At the PBEsol+DMFT level, the (110) facet of Ca$_{2}$LaNi intermetallic (P4mm, #99) (5.0 Å thin film) shows a linear specific heat coefficient γ of 14.940 mJ/(mol K²).
At the PBEsol+DMFT level, Pt$_{3}$Pd$_{2}$Cu intermetallic (P$\bar{3}$m1, #164) shows a linear specific heat coefficient γ of 21.576 mJ/(mol K²).
At the PBEsol+DMFT level, CoGaAl$_{2}$ intermetallic (Cmcm, #63) (-3% equibiaxial strain in (010)) shows a linear specific heat coefficient γ of 3.468 mJ/(mol K²).
At the PBEsol+DMFT level, LuCrO4 (I41/amd) shows a linear specific heat coefficient γ of 40.188 mJ/(mol K²).
According to PBEsol+DMFT, the (100) facet of CaRuAsF (P4/nmm, #129) (12.1 Å thin film) has a linear specific heat coefficient γ of 4.192 mJ/(mol K²).
At the PBEsol+DMFT level, the rhodium cobalt silicide Rh$_{2}$CoSi (I4/mmm, #139) shows a linear specific heat coefficient γ of 29.656 mJ/(mol K²).
At the PBEsol+DMFT level, Cr$_{2}$Al intermetallic (P$\bar{3}$m1, #164) shows a linear specific heat coefficient γ of 6.306 mJ/(mol K²).
According to PBEsol+DMFT, PdO2F (C2221) (on the lattice of NiO2F) has a linear specific heat coefficient γ of 12.204 mJ/(mol K²).
According to PBEsol+DMFT, Hf2VCN2 (Cm) (on the lattice of Nb2VCN2) has a linear specific heat coefficient γ of 13.716 mJ/(mol K²).
According to PBEsol+DMFT, Ni3Sb (Pm-3m) has a linear specific heat coefficient γ of 15.256 mJ/(mol K²).
According to PBEsol+DMFT, Ti6Co5Ir (Immm) (-2% uniaxial strain along [010]) has a linear specific heat coefficient γ of 53.96 mJ/(mol K²).
According to PBEsol+DMFT, Rh$_{5}$Co intermetallic (P$\bar{3}$m1, #164) (+0.5% equibiaxial strain in (0001)) has a linear specific heat coefficient γ of 37.092 mJ/(mol K²).
According to PBEsol+DMFT, Sc$_{3}$Ni$_{2}$Zn intermetallic (P4/mmm, #123) has a linear specific heat coefficient γ of 10.986 mJ/(mol K²).
At the PBEsol+DMFT level, the (110) facet of Ru$_{4}$FeIr$_{4}$ intermetallic (I4/mmm, #139) (11.3 Å thin film) shows a linear specific heat coefficient γ of 50.247 mJ/(mol K²).
According to PBEsol+DMFT, the (100) facet of scandium cobalt antimonide ScCo$_{4}$Sb$_{2}$ (P4$_{2}$/mnm, #136) (3.6 Å thin film) has a linear specific heat coefficient γ of 254.73 mJ/(mol K²).
At the PBEsol+DMFT level, RuPtAl$_{2}$ intermetallic (P4/mmm, #123) shows a linear specific heat coefficient γ of 1.520 mJ/(mol K²).
According to PBEsol+DMFT, the (11-20) surface of Ni2SnSb (P-6m2) (5.9 Å film) has a linear specific heat coefficient γ of 5.788 mJ/(mol K²).
At the PBEsol+DMFT level, Mn2B2Al MAB phase (Cmmm) shows a linear specific heat coefficient γ of 17.495 mJ/(mol K²).
According to PBEsol+DMFT, Mn$_{3}$Cu intermetallic (Pmmn, #59) has a linear specific heat coefficient γ of 27.236 mJ/(mol K²).
At the PBEsol+DMFT level, Co$_{3}$Pt intermetallic (I4/mmm, #139) shows a linear specific heat coefficient γ of 58.16 mJ/(mol K²).
At the PBEsol+DMFT level, the tantalum niobium aluminum boride TaNb$_{2}$AlB$_{8}$ (P6/mmm, #191) shows a linear specific heat coefficient γ of 8.18 mJ/(mol K²).
At the PBEsol+DMFT level, IrRu4Ag (P3m1) (on the lattice of IrCo4Ag) shows a linear specific heat coefficient γ of 11.856 mJ/(mol K²).
At the PBEsol+DMFT level, Ti3Co2Zn (P4/mmm) shows a linear specific heat coefficient γ of 21.420 mJ/(mol K²).
According to PBEsol+DMFT, NiPdAl2Pb2 (P-4m2) has a linear specific heat coefficient γ of 5.016 mJ/(mol K²).